Q: What does r2SCAN meta-GGA give for rhombohedral Ba3Sr2 in R-3m?
A: The net magnetic moment per formula unit is 0.00 μB.

Q: What does r2SCAN meta-GGA give for orthorhombic MnNi5 in Imm2 (remark: not the ground state)?
A: The net magnetic moment per formula unit is 2.39 μB.

Q: What does r2SCAN+U give for Ti15SiO32 in P1?
A: The net magnetic moment per formula unit is 0.00 μB.

Task: estimate the r2SCAN meta-GGA result for rhombohedral MnTiO3 in R3c.
Answer: net magnetic moment per formula unit 0.00 μB

Task: estimate the DFT (PBEsol) result for orthorhombic SrLa3Si4 in Amm2.
Answer: net magnetic moment per formula unit 0.00 μB

Q: What does r2SCAN meta-GGA give for orthorhombic FeSn in Cmmm (remark: another spin order may be lower)?
A: The net magnetic moment per formula unit is 2.40 μB.

Task: estimate the r2SCAN+rVV10 result for monoclinic Zn2SnO4 in C2/m.
Answer: net magnetic moment per formula unit 0.00 μB

Q: What does r2SCAN+rVV10 give for monoclinic In2NpCl4F2 in C2/m?
A: The net magnetic moment per formula unit is 3.00 μB.